| compound | space group | system | method | dilatation ΔV/V [%] |
|---|---|---|---|---|
| InGa3Te2S2 | P3m1, trigonal | at 6 GPa | r²SCAN+D3(BJ) | -12.38 |
| V8Pd | I4/mmm, tetragonal | at 1.5 GPa | r²SCAN | -0.743 |
| LaAgTiO4 | P4/nmm, tetragonal | at 3 GPa | HSE | -2.144 |
| Zr4S5Se2Te | P3m1, trigonal | at 2 GPa | r²SCAN+D3(BJ) | -5.155 |
| In3Te2 | R-3m, rhombohedral | at 3 GPa | r²SCAN | -7.021 |
| 3R-molybdenum(IV) sulfide | - | at 1 GPa | rev-vdW-DF2 | -2.210 |
| Ba2Pb4HfO8 | I4/mmm, tetragonal | at 3 GPa | HSE | -3.069 |
| Ag3Cu2NiIn2 | R3m, rhombohedral | at 15 GPa | r²SCAN | -9.595 |